Simulation summary

With r2SCAN+rVV10 with HSE06 band edges, we obtain for Nb vacancy in Au3NbTe4 (P-43m) (in the growth that favours it most) (remark: further charges may be stable) a defect formation energy at the valence band maximum (q = -5) of 6.50 eV.

Calculations on the Ca_Sr defect in SrCa₅S₆ (C2/m) (at the allowed chemical potentials that minimize its formation energy) with r2SCAN with HSE06 band edges yield a defect formation energy at the valence band maximum (q = +2) of 0.82 eV and a defect formation energy at the valence band maximum (q = 0) of -0.09 eV.

Calculations on the F_O defect in C₁₈H₁₂Lu₂O₁₄ (P1̄) (Wyckoff position 2i (0.36, 0.55, 0.33), chemical potentials set by the decomposition products) with r2SCAN+rVV10 with HSE06 band edges yield a defect formation energy at the valence band maximum (q = +1) of -1.16 eV.

Calculations on F on O's site in CaBi6V4O20 (P-1) (site 2i at 0.25 0.19 0.76, in the growth that favours it most) with r2SCAN with HSE06 band edges yield a defect formation energy at the valence band maximum (q = +1) of -1.77 eV and a defect formation energy at the valence band maximum (q = 0) of 1.14 eV.